Within r²SCAN, Tl2Bi2MgTe5 (P3m1) is found to have a V/N of 35.6 Å³ per atom.
cristobalite-type BPO4 (I-4) was studied in r²SCAN, where its E$_{f}$ equals -2.47 eV per atom.
InSbO$_{4}$ (I4$_{1}$md, No. 109) was studied in HSE, where its calculated lowest direct bandgap equals 2.27 eV.
rock-salt ZnS (Fm-3m) was studied in HSE, where its calculated lowest direct bandgap equals 3.41 eV and its mass per unit volume equals 4.94 g/cc. As measured, ZnS (phase not stated) has a density of 4 g/cm³. As measured, ZnS (β, F-43m) has a band gap of 3.6 eV (0 K).